Simulation summary

crystal & symmetry & case & method & remark & volume [Å3/atom] \\
\hline
Ti$_6$Bi$_2$N & No. 164 & - & r²SCAN & - & 16.8 \\
InTiSnI$_6$ & No. 5 & - & r2SCAN+U+rVV10 & - & 40.9 \\
tetragonal perovskite SnTiO$_3$ & - & - & r²SCAN & - & 13.2 \\
AgNi$_2$AlO$_4$ & No. 121 & (110) plane strained biaxially by +1.2% & GGA-PBEsol & - & 11.6 \\
SrNiF$_4$ & No. 140 & - & r2SCAN+U & - & 14.1 \\
Al$_3$BC & No. 194 & - & r²SCAN & - & 12.5 \\
MgMnSe$_2$ & No. 129 & superlattice with a 2 + 2 repeat & PET-OMat-S (machine-learned potential) & not the ground state & 20.7 \\
MgSi$_3$ & No. 147 & - & r²SCAN & - & 19.8 \\